Simulation summary

Compound	Space group	Theory	Absorption of a small sphere in water (400 to 700 nm) [μm²/μm³]	Absorption of a small sphere in water (700 to 1350 nm) [μm²/μm³]
La<sub>6</sub>CoIr<sub>2</sub>Pd	R3	r2SCAN	16	5.7
LaPtGa2Ge	I4mm	r2SCAN	14	5.1
LaNi<sub>4</sub>P<sub>2</sub>	P4<sub>2</sub>/mnm	r2SCAN	18	6.3
BaPd<sub>4</sub>Ge	C2/m	r2SCAN	19	6.4
TiMoSi<sub>4</sub>	C2/m	r2SCAN	9.6	5.8
La3Ir2B2N3	I4/mmm	r2SCAN	13	7.1
Ag<sub>7</sub>Zn<sub>3</sub>	C2/m	r2SCAN	23	0.77
Sr<sub>3</sub>La<sub>3</sub>ScSe<sub>8</sub>	R-3m	r²SCAN+rVV10	2.8	13
Y<sub>2</sub>ScIn<sub>3</sub>	P4/mmm	r2SCAN	15	4.0
V2FePt2	C2/m	r2SCAN	11	3.8
Ca2AuTe	Cmcm	r²SCAN+rVV10	11	14
Sr<sub>4</sub>Pt<sub>2</sub>Cu	R-3m	r2SCAN	26	9.4
Ti<sub>2</sub>VCo<sub>3</sub>	P-3m1	r2SCAN	7.1	5.2
Ce<sub>2</sub>NbReN<sub>6</sub>	P2<sub>1</sub>/c	r2SCAN	14	7.2
Zr<sub>2</sub>IrCu	Pmc2<sub>1</sub>	r2SCAN	13	5.0
Rh<sub>5</sub>GeB<sub>2</sub>	Immm	r2SCAN	14	3.6
Ca<sub>5</sub>InSn<sub>4</sub>	P4/mmm	r2SCAN	26	4.0
NbMoB<sub>3</sub>	Cmcm	r2SCAN	16	3.0
CaRh<sub>3</sub>SnGe	P-6m2	r2SCAN	24	3.7
Mg4RhZn	I4/mcm	r2SCAN	20	4.3
Sr<sub>2</sub>Zn<sub>2</sub>GeSi	P-6m2	r2SCAN	16	2.6
TiTa<sub>2</sub>Al<sub>2</sub>	P4/mbm	r2SCAN	14	6.5
Mg<sub>3</sub>Rh<sub>2</sub>ZnIn<sub>3</sub>	P-62m	r2SCAN	16	3.8
TiPt<sub>5</sub>Ga	P4/mmm	r2SCAN	6.8	2.2